Computed values

With r²SCAN+rVV10, we obtain for Zn2AuSbO6 (space group Cc) a formation energy of -1.26 eV/atom.
Calculations on In3CuPd2La3 (space group P-62m, no. 189) with r²SCAN yield a plasma frequency of 3.22 eV, a rms Fermi velocity of 3.85 ×10⁵ m/s, a resistivity times mean free path of 20.2 ×10⁻¹⁶ Ω m², a lowest plasma frequency of 2.43 eV, a highest plasma frequency of 4.40 eV and a resistivity times mean free path along best axis of 11.5 ×10⁻¹⁶ Ω m².
Calculations on Ag3RuF8 (space group C222) with r²SCAN yield a states at the Fermi level of 0.14 per eV per atom.
Calculations on GaPt3Y4 (space group Pmm2, no. 25) (+1% equibiaxial strain in (001)) with HISS+SOC yield a computed band gap of 0.00 eV.
Calculations on Ni7Pd2 (space group P-31m) with MACE-MPA-0 (machine-learned potential) yield a lowest optical phonon at the zone centre (negative if imaginary) of 100.5 cm⁻¹.
Calculations on MnMgGe (space group P4/nmm, no. 129) with r²SCAN yield a formation energy of -0.30 eV/atom.
Calculations on electrons in BaTiO3 (space group C2221) with r²SCAN + SOC yield a Seebeck coefficient at 300 K (doping 1e+18 per cm³) of -475 μV/K, a Seebeck coefficient at 300 K (doping 1e+19 per cm³) of -281 μV/K, a Seebeck coefficient at 300 K (doping 1e+20 per cm³) of -110 μV/K and a Seebeck coefficient at 300 K (doping 1e+21 per cm³) of -52 μV/K.
Calculations on Fe8WNb3 (space group P3m1, no. 156) with r²SCAN yield a formation energy of 0.02 eV/atom.